magnesium sulfate (MgSO4) (Pmn2_1) was studied in r²SCAN, where its m*_DOS (electrons) equals 0.50 mₑ, its effective density of states in the conduction band at 300 K equals 8.8e+18 cm⁻³, its splitting between the lowest and second-lowest conduction bands equals 1.90 eV, its hole effective mass equals 3.7 mₑ, its valence band DOS mass equals 3.7 mₑ and its effective density of states in the valence band at 300 K equals 1.8e+20 cm⁻³.
SrEu2(PO4)2 (R-3m) was studied in r²SCAN, where its m*_DOS (electrons) equals 2.3 mₑ, its effective density of states in the conduction band at 300 K equals 8.9e+19 cm⁻³, its separation between the lowest conduction band and the next one of the same spin equals 0.00 eV, its energy separation to the opposite-spin conduction band minimum equals 0.68 eV and its E(VB) − E(VB−1) in the spin channel of the valence-band maximum equals 0.00 eV.